When KZnP [P63/mmc, hexagonal] is calculated with r2SCAN, the unit cell volume is 145.0 Å³, the number of formula units Z is 2 and the volume per atom is 24.16 Å³.
When YAcSe2 [R3m, rhombohedral] is calculated with r2SCAN, the cell volume V (hexagonal axes) is 337.0 Å³ and the number of formula units Z is 3.
When BeIn2S4 [Pnma, orthorhombic] is calculated with r2SCANh, the unit cell volume (Z = 4) is 568.4 Å³.
When Ni3Sb2 [Ibam, orthorhombic] is calculated with PBEsol, the conventional cell volume (20 atoms) is 307.7 Å³.
We ran HSE06 on Pd5Ni [C2/m, monoclinic] (remark: doubtful: the cell isn't fully relaxed) and found that its cell volume (12 atoms) is 175.7 Å³.
When AgCuCdSnSe4 [I-4, tetragonal] is calculated with r2SCAN+rVV10, the volume of the conventional unit cell is 413.1 Å³, the number of atoms in the cell is 16 and the volume per atom is 25.82 Å³.
When ThRu4Sb12 [Im-3] is calculated with r2SCAN, the cell volume is 808.9 Å³ and the number of formula units Z is 2.
We ran r2SCAN0 on Y4Al2O9 [P21/c] and found that its conventional cell volume is 804.6 Å³ and its number of atoms in the cell is 60.